First-principles data

Within r2SCAN+D4, C6N4Se2Cl2 (space group P4_2/m) is found to have a unit cell volume of 494.2 Å³ and a number of atoms in the cell of 28.

Within PBE, stannite-type Cu2ZnGeS4 is found to have a unit cell volume of 308.2 Å³ and a number of formula units Z of 2.

Sc3CS2 (space group Immm) was studied in r2SCAN, where its unit cell volume (12 atoms) equals 193.1 Å³.

Within r2SCAN+rVV10, SnIr2O7 (space group P4_2/mmc) is found to have a unit cell volume (Z = 2) of 260.8 Å³.

Sc4AsP2 (space group R-3m) was studied in r2SCAN, where its unit cell volume (hexagonal axes, 21 atoms) equals 436.8 Å³.

PdPt5Cu2 (space group I4/mmm) was studied in PBEsol, where its unit cell volume equals 225.8 Å³ and its number of atoms in the cell equals 16.

Cs2PtF6 (space group P-3m1) was studied in r2SCAN, where its unit cell volume equals 167.4 Å³ and its number of formula units Z equals 1.

Within PBEsol, LiO (space group C2/m) is found to have a unit cell volume of 70.61 Å³ and a number of atoms in the cell of 8.

Within PBE, SrPbZrHfO6 (space group Pm) is found to have a unit cell volume (10 atoms) of 146.0 Å³.

Sc2GeN (space group P63/mmc) was studied in r2SCAN, where its unit cell volume equals 122.7 Å³ and its number of atoms in the cell equals 8.

Cs3LaBi2O6 (space group P-3m1) was studied in r2SCAN+rVV10, where its unit cell volume equals 281.8 Å³ and its number of formula units Z equals 1.

ordered PbSe0.5Te0.5 (space group P4/mmm) was studied in PBE, where its unit cell volume equals 131.0 Å³, its number of atoms in the cell equals 4 and its volume per atom equals 32.75 Å³.

Ca2TiMoO6 (space group Fm-3m) was studied in optB88-vdW, where its unit cell volume equals 478.3 Å³ and its number of atoms in the cell equals 40.

TaNbN2 (space group P-6m2) was studied in PBE, where its unit cell volume equals 43.76 Å³ and its number of formula units Z equals 1.

Within SevenNet-l3i5 (machine-learned potential), NbAuAl (space group P-6m2) is found to have a unit cell volume of 50.88 Å³, a number of formula units Z of 1 and a volume per atom of 16.96 Å³.

In2GaP3 (space group I-4m2) was studied in r2SCAN, where its unit cell volume equals 285.7 Å³, its number of formula units Z equals 2 and its volume per atom equals 23.81 Å³.

In3Al2NP4 (space group R3m) was studied in GFN1-xTB (tight binding), where its unit cell volume (hexagonal axes) equals 672.9 Å³, its number of atoms in the cell equals 30 and its volume per atom equals 22.43 Å³.

PbHfO3 (space group I4/m) was studied in PBEsol, where its unit cell volume (Z = 8) equals 663.2 Å³.

Within PBEsol, CsSc4FeIrTe2 (space group P4/mmm) is found to have a unit cell volume (Z = 1) of 227.2 Å³.

TiIrZnAl (space group F-43m) was studied in r2SCAN, where its unit cell volume (16 atoms) equals 229.0 Å³.

Within r2SCAN+U+rVV10, MgNiCo5O12 (space group P1) is found to have a unit cell volume of 185.2 Å³ and a number of formula units Z of 1.

Cu2AlGaS4 (space group I-4) was studied in LDA, where its unit cell volume equals 283.7 Å³, its number of formula units Z equals 2 and its volume per atom equals 17.73 Å³.

Within PBE, GaTa (space group P6_3/mmc) is found to have a unit cell volume (Z = 2) of 90.34 Å³.

In2PAs (space group P-4m2) was studied in r2SCAN, where its unit cell volume equals 108.3 Å³, its number of formula units Z equals 1 and its volume per atom equals 27.08 Å³.